First-principles data

## C<sub>8</sub>H<sub>16</sub>CuN<sub>8</sub>Pt in P-1
r²SCAN+rVV10 results
N<sub>v</sub> at 300 K: 8.6e+20 per cm³
splitting between the top valence band and the next same-spin band: 0.95 eV
energy offset to the valence-band maximum of the other spin channel: 0.43 eV

## Rb2KVCl6 in C2/m
r²SCAN+U+rVV10 results
N<sub>v</sub> at 300 K: 5.7e+20 per cm³
splitting between the top valence band and the next same-spin band: 0.00 eV
energy offset to the valence-band maximum of the other spin channel: 0.92 eV

## PaMn<sub>2</sub>YO<sub>8</sub> in C2
r²SCAN+U results
N<sub>v</sub> at 300 K: 1.2e+20 per cm³
splitting between the top valence band and the next same-spin band: 0.12 eV
energy offset to the valence-band maximum of the other spin channel: 0.25 eV

## MnBO<sub>3</sub> in P-1
r²SCAN+U results
N<sub>v</sub> at 300 K: 4.1e+19 per cm³
splitting between the top valence band and the next same-spin band: 0.19 eV
energy offset to the valence-band maximum of the other spin channel: 1.59 eV

## C20H20Cl4CuN14 in P-1
r²SCAN+rVV10 results
N<sub>v</sub> at 300 K: 5.2e+20 per cm³
splitting between the top valence band and the next same-spin band: 0.42 eV
energy offset to the valence-band maximum of the other spin channel: 0.40 eV

## IrCs<sub>2</sub>O<sub>2</sub>Cl<sub>4</sub> in I4/mmm
r²SCAN+rVV10 results
N<sub>v</sub> at 300 K: 9.3e+20 per cm³
splitting between the top valence band and the next same-spin band: 0.96 eV
energy offset to the valence-band maximum of the other spin channel: 0.95 eV

## Al<sub>2</sub>CeLaO<sub>6</sub> in P4/mmm
r²SCAN+U results
N<sub>v</sub> at 300 K: 8.8e+20 per cm³
splitting between the top valence band and the next same-spin band: 1.92 eV
energy offset to the valence-band maximum of the other spin channel: 1.98 eV

## Ti<sub>4</sub>La<sub>3</sub>O<sub>12</sub> in Pnma
r²SCAN+U results
N<sub>v</sub> at 300 K: 2.5e+20 per cm³
splitting between the top valence band and the next same-spin band: 0.00 eV